Computed values

Ba2ZnAl4Ge3 in P-4m2, tetragonal by r²SCAN => plasma frequency 4.50 eV, rms Fermi velocity 8.48 ×10⁵ m/s, resistivity times mean free path 21.9 ×10⁻¹⁶ Ω m², lowest plasma frequency 1.39 eV, highest plasma frequency 5.42 eV, resistivity times mean free path along best axis 15.4 ×10⁻¹⁶ Ω m²
Mg2ScCr3S8 in R-3m, rhombohedral, at 600 K by r²SCAN => lattice thermal conductivity (a) 7.0 W/(m K), lattice thermal conductivity (b) 7.0 W/(m K), lattice thermal conductivity (c) 7.0 W/(m K)
NaAgMnTe2 in P3m1, trigonal by r²SCAN+rVV10 shifted to the HSE06 gap => refractive index at 589 nm (across c) 2.99, refractive index at 589 nm (along c) 3.00
Tl2MgSnS4 in I-42m, tetragonal by r²SCAN+rVV10 => nearest neighbours (Sn–S) 2.41 Å, nearest neighbours (Mg–S) 2.49 Å, nearest neighbours (Tl–Tl) 3.27 Å
Cs2U3(HPO3)4(PO4)2 in C2/m by r²SCAN+U => electron mass (along b) 6.9 m_e
Fm-3m YSe(100)/Pnma Sb2S3(100) interface by r²SCAN+rVV10 => shortest distance across 2.62 Å, interface dipole -1.53 eV
Tl2SeO3 in C2/m, monoclinic by r²SCAN+rVV10 shifted to the HSE06 gap => onset of direct absorption at 1 per μm 3.62 eV, calculated onset above band gap 0.55 eV, onset of direct absorption at 10 per μm 3.82 eV, direct absorption at 589 nm 0.00 per μm, efficiency of an ideal solar cell 0.5 μm thick by direct absorption 0.7 %
LiGaSeS in I2_12_12_1, orthorhombic, +1.5% biaxial strain in the (001) plane, other dimensions held by PBEsol => calculated band gap 2.45 eV